Simulation summary

| Formula | Symmetry | Case | Theory | Result |
|---|---|---|---|---|
| open-framework Si (Si24) | - | uniaxial [010] strain of -1.6% | DFT-PBEsol | lowest zone-centre optic mode frequency (negative when imaginary) 53.51 cm^-1 |
| H8NC3Cl | P21/c | uniaxial [010] strain of +2.4% | DFT-PBEsol | lowest zone-centre optic mode frequency (negative when imaginary) 32.32 cm^-1; mean high-frequency relative permittivity 2.556; n∞ (orientational average) 1.599 |
| In4AlPAs4 | Imm2 | at 4.5 GPa | DFT-HSE06 | lowest zone-centre optic mode frequency (negative when imaginary) 44.66 cm^-1 |
| ReSSe | C2/m | - | rVV10 | lowest zone-centre optic mode frequency (negative when imaginary) -225.7 cm^-1 |
| iron aluminum germanide Fe3Al2Ge | P-3m1 | at the lattice parameters of Fe3Al2Si | DFT-PBEsol | lowest zone-centre optic mode frequency (negative when imaginary) 194.2 cm^-1 |
| intermetallic Sr2EuAl | P4mm | - | DFT-HSE06 | lowest zone-centre optic mode frequency (negative when imaginary) 53.01 cm^-1 |
| kesterite Cu2ZnSnSe4 | - | +4.5% shear, axes [110] and [001] | DFT-PBEsol | lowest zone-centre optic mode frequency (negative when imaginary) 58.51 cm^-1 |
| calcium bismuth antimonide Ca2BiSb2 | Immm | - | MACE-MPA-0 (machine-learned potential) | lowest zone-centre optic mode frequency (negative when imaginary) 56.92 cm^-1 |
| intermetallic CaPdAuZn | R3m | - | DFT-PBEsol | lowest zone-centre optic mode frequency (negative when imaginary) 73.21 cm^-1; ρph(300 K) in the ab plane 7.604 μΩ cm; phonon resistivity ρph parallel to c at room temperature 20.68 μΩ cm; total EPC strength λ 0.303; electronic mean free path at room temperature 13.00 nm |
| Pt8Ga | I4/mmm | - | DFT-PBEsol | lowest zone-centre optic mode frequency (negative when imaginary) 84.60 cm^-1 |
| In6NP4As | R3 | +1% biaxial strain in the (0001) plane | DFT-PBEsol | lowest zone-centre optic mode frequency (negative when imaginary) 50.92 cm^-1 |
| TiSi3O8 | Cmmm | - | DFT-PBEsol | lowest zone-centre optic mode frequency (negative when imaginary) 141.7 cm^-1; mean high-frequency relative permittivity 4.577; n∞ (orientational average) 2.139 |
| intermetallic NiAg4Sn | C2/m | at the lattice parameters of PdAg4Sn | MACE-MPA-0 (machine-learned potential) | lowest zone-centre optic mode frequency (negative when imaginary) 40.27 cm^-1 |
| Sr2BiCl | R-3m | - | BEEF-vdW | lowest zone-centre optic mode frequency (negative when imaginary) 47.26 cm^-1 |
| RbNaSc2S4 | P-6m2 | - | DFT-r2SCAN | lowest zone-centre optic mode frequency (negative when imaginary) 53.89 cm^-1; mean high-frequency relative permittivity 5.283; n∞ (orientational average) 2.298; refractive index difference ne − no -0.332 |
| intermetallic Pt5Pb3 | Cmmm | - | DFT-HSE06 | lowest zone-centre optic mode frequency (negative when imaginary) -39.07 cm^-1 |
| scandium indium yttrium nitride ScInY2N4 | C2/m | - | DFT-r2SCAN | lowest zone-centre optic mode frequency (negative when imaginary) 112.0 cm^-1; directionally averaged lattice thermal conductivity κL at room temperature 9.942 W/m-K; isotropic average of the lattice thermal conductivity tensor at room temperature in the absence of isotopic disorder 9.947 W/m-K |
| ScAl3Ga2N6 | P3m1 | - | DFT-r2SCAN | lowest zone-centre optic mode frequency (negative when imaginary) 75.93 cm^-1 |
| Pb3S2Se | Immm | - | PET-OMAD-S (machine-learned potential) | lowest zone-centre optic mode frequency (negative when imaginary) 32.45 cm^-1 |
| cobalt manganese nickel boride Co2MnNiB2 | Fmm2 | - | DFT-HSE06 | lowest zone-centre optic mode frequency (negative when imaginary) -283.2 cm^-1 |
| hafnium ruthenium iridium silicide HfRuIrSi2 | I-4m2 | - | DFT (LDA) | lowest zone-centre optic mode frequency (negative when imaginary) 74.55 cm^-1 |
| intermetallic PtRh2Ga | Cmmm | - | PET-MAD-S 1.6 (machine-learned potential) | lowest zone-centre optic mode frequency (negative when imaginary) -26.51 cm^-1 |
| GaBP2 | P3m1 | (0001) plane strained biaxially by -1.5% | DFT-HSE06 | lowest zone-centre optic mode frequency (negative when imaginary) 72.05 cm^-1 |
| CdZn3S4 | P3m1 | - | DFT-r2SCAN | lowest zone-centre optic mode frequency (negative when imaginary) 42.02 cm^-1; directionally averaged lattice thermal conductivity κL at room temperature 10.72 W/m-K; 300 K lattice thermal conductivity (LTC) transverse to the c axis 12.08 W/m-K; c-axis phonon thermal conductivity κph at room temperature 8.014 W/m-K; isotropic average of the lattice thermal conductivity tensor at room temperature in the absence of isotopic disorder 11.27 W/m-K |